When Ni2BaRb2O5 (space group Cmcm, orthorhombic) is calculated with r2SCAN+U, the density ρ is 4.65 g/cm^3.

When Cs3Co2F9 (space group P1) is calculated with r2SCAN+U, the density ρ is 4.36 g/cm^3 and the E_compound − E_competing phases is 15 meV/atom.

When Bi3Pd3Li4 (space group I-4m2, tetragonal) is calculated with DFT (r2SCAN), the density ρ is 8.25 g/cm^3, the E_compound − E_competing phases is 23 meV/atom, the cohesive energy is 3.02 eV/atom and the density of states at the Fermi energy is 0.40 per eV per atom.

When SnMgLi2 (space group Fm-3m, cubic) is calculated with DFT (r2SCAN), the density ρ is 3.55 g/cm^3, the E_compound − E_competing phases is 46 meV/atom, the cohesive energy is 2.38 eV/atom and the density of states at the Fermi energy is 0.20 per eV per atom.